DFT results

orthorhombic rubidium silver cadmium bromide (Rb2AgCdBr5) (Cmc21) | r2SCAN+rVV10 | max. phonon frequency: 180 1/cm | ⟨ω_ph⟩: 87 1/cm | T_D derived from the average phonon frequency: 166 K | widest phononic band gap: 0 1/cm | vibrational zero-point energy: 16.1 meV atom⁻¹ | specific heat c_v at 298 K: 0.279 J/g·K
AgCu3Zn4 (P4/mmm), +1.5% uniaxial strain along [001] | r2SCAN+D3(BJ) (remark: doubtful: the k-mesh, or the interpolation on it, may be too coarse) | E(ε) − E(0): 0.520 meV atom⁻¹ | applied uniaxial stress (σ > 0 for tension): 0.671 GPa
trigonal strontium bismuth nitride (Sr9Bi3N2) (P-3m1) | r2SCAN+rVV10 | density of electronic states at ε_F: 0.22 per eV per atom
orthorhombic zinc phosphide (ZnP2) (Pna21) | DFT (r2SCAN) | energy separation between the two highest valence bands: 0.00 eV
CaAcAgTe3 (P21/m), La on Ca's site, in the growth that favours it most | r2SCAN+rVV10 with HSE06 band edges | defect formation energy at mid-gap: 0.04 eV
orthorhombic magnesium hafnium nitride (MgHfN2) (Pnma), p-type transport | HSE06 + SOC | maximum S²σ/τ at 900 K for abs(S) ≥ 100 μV/K: 25 ×10¹⁰ W/(m K² s)
monoclinic potassium sodium neptunium oxide (KNaNpO3) (P21/m) | DFT (r2SCAN) | atomisation energy per atom: 5.06 eV atom⁻¹ | mass per unit volume: 5.84 g/cm3 | formation energy E_f calculated with spin–orbit coupling (SOC): -2.569 eV atom⁻¹
tetragonal molybdenum chromium germanide (Mo2CrGe) (P42/mmc) | DFT (r2SCAN) | maximum integrated spin magnetization within an atomic sphere: 2.42 μ_B
orthorhombic LaCu3Al2 intermetallic (Cmmm) | DFT (r2SCAN) | elastic tensor component C11: 175 GPa | elastic tensor component C12: 72.7 GPa | elastic tensor component C13: 53.4 GPa | elastic tensor component C22: 149 GPa | elastic tensor component C23: 74.4 GPa | elastic tensor component C33: 194 GPa
SrCrCoPdP3 (Pc) | DFT (r2SCAN) (remark: the magnetic order is undecided) | site magnetic moment (max.): 2.47 μ_B | magnetic polarization J: 0.20 T | abs(P(E_F)): 6 % | ferromagnetic stabilization energy relative to the lowest competing magnetic order: -6 meV per magnetic atom
orthorhombic Ba2 Ge1 O4 (Pnma) | DFT (r2SCAN) | elastic tensor component C44: 36.0 GPa | elastic tensor component C55: 34.1 GPa | elastic tensor component C66: 25.9 GPa
rhombohedral Al5 As4 B2 Sb3 (R3m) | MACE-MPA-0 (machine-learned potential) | elastic stiffness constant C44: 26.47 GPa | VRH Poisson's ratio: 0.328 | calculated Vickers hardness (empirical relation): 4.313 GPa | longitudinal acoustic velocity (polycrystalline average): 5.136 km s⁻¹ | aggregate shear-wave velocity V_S: 2.598 km s⁻¹ | Debye temperature from elastic wave velocities: 304.8 K
tetragonal LaRhGa5 intermetallic (P4/mmm) | DFT (r2SCAN) | L* (CIELAB colour): 82 | a* value: -2 | CIELAB b* (+ yellow, − blue): 3 | C* value in CIELAB color space: 3
MgIn contact on AlN (000-1) | r2SCAN with HSE06 band edges (remark: this method failed its lab check) | p-SBH: 4.28 eV
tetragonal sodium lithium tantalum sulfide (Na2LiTaS4) (P-42m), Mo_Ta defect, 1 in every 4 substituted | MACE-MPA-0 (machine-learned potential) | substitutional energy: 2.2 eV
rhombohedral copper beryllium aluminum oxide (CuBeAlO3) (R3m) | hybrid DFT (HSE06) | theoretical band gap: 3.8 eV
monoclinic C15H12Br2N2O3 (Cc), Cl_O defect, lattice site 4a (0.22 0.09 0.71), host decomposition products as atomic reservoirs | r2SCAN+rVV10 with HSE06 band edges | formation energy at the VBM for charge state +1: 0.05 eV | formation energy at the VBM for charge state 0: 1.76 eV | formation energy at the VBM for charge state -1: 4.90 eV
orthorhombic YHfZn4 intermetallic (Pmmm) | DFT (r2SCAN) | (ρλ)_max (worst transport axis): 16.7 ×10⁻¹⁶ Ω m²
Cu2ZrBr6 (R-3) | hybrid DFT (HSE06) | theoretical band gap: 2.5 eV
KAuSe (Cmcm), (100) surface, 9.7 Å film | hybrid DFT (HSE06) | CBM depth below vacuum: 2.3 eV
Pd3Te2 (010) (Cmcm)/PdS2 (001) (Pbca) stack | r2SCAN+rVV10 (remark: this method failed a lab check: work of separation) | ideal work of separation (W_sep): 0.917 J/m^2
hexagonal Sc5Pt3 intermetallic (P63/mcm) | DFT (r2SCAN) | mean Sc Bader volume: 12.2 Å^3 | mean Pt Bader volume: 30.9 Å^3
rhombohedral ordered Ga0.8Al0.2Sb (R3m), Ga_Al defect, optimal growth conditions for forming the defect | r2SCAN+rVV10 with HSE06 band edges | defect formation energy at mid-gap: -0.02 eV
K3LiP2O7 (C2221) | DFT (r2SCAN) | band-gap shift per unit pressure: 129 meV/GPa | theoretical volume deformation potential of the band gap a_V: -5.68 eV | theoretical derivative of the smallest direct gap with respect to ln V: -5.78 eV | hydrostatic bulk modulus: 43.9 GPa
scheelite-type PbWO4 (I41/a) | revPBE | polycrystalline shear modulus G: 19.0 GPa | polycrystalline Young's modulus E: 51.4 GPa | Poisson's ratio of a randomly oriented polycrystal: 0.350 | elastic stiffness constant C11: 86.8 GPa | elastic stiffness constant C12: 50.5 GPa | elastic stiffness constant C13: 42.3 GPa
orthorhombic lanthanum cerium uranium oxide (LaCe2UO8) (Pmmm) | r2SCAN+U shifted to the HSE06 gap | theoretical offset of the absorption onset above the band gap: 0.13 eV | direct optical absorption onset E_onset at 10 μm⁻¹: 2.49 eV | α at 589 nm (direct transitions only): 0.00 per μm | theoretical maximum power conversion efficiency of a 0.5 μm thick solar cell from direct absorption: 11.4 %
Ga3NAsSb (Imm2) | HISS | density of states N(E) averaged over approximately E_F ± 0.2 eV: 0.147 states/eV per atom
monoclinic strontium promethium silver telluride (SrPmAgTe3) (P21/m) | r2SCAN+rVV10 | E_form: -1.4 eV atom⁻¹
monoclinic calcium bismuth oxide (CaBi2O4) (C2/c), (10-1) surface plane | DFT (r2SCAN) | surface energy σ: 0.3 J/m^2
GeO2 (10-10) (P3121)/TiO2 (101) (I41/amd) stack | r2SCAN+rVV10 | ideal work of separation (W_sep): 1.86 J/m^2 | minimum distance across the interface d_min: 1.77 Å | interfacial dipole energy: -0.244 eV
CsLaNiBr6 (P312) | r2SCAN+U+rVV10 | nickel site moment: 1.66 μ_B | bromine site moment: 0.04 μ_B
Ba2AlGeP (P21/m) | r2SCAN+rVV10 | theoretical min. direct gap: 0.57 eV